DFT results

Q: What does HSE06+D3(BJ) give for neutral Sn on the Ge site (next to 6 Se) in trigonal Sn₂Ge₂S₃Se₅ (space group P3m1) (supercell of 36 atoms)?
A: The calculated largest energy gap near the Fermi level is 0.481 eV and the calculated energy gap between occupied and unoccupied states is 0.481 eV.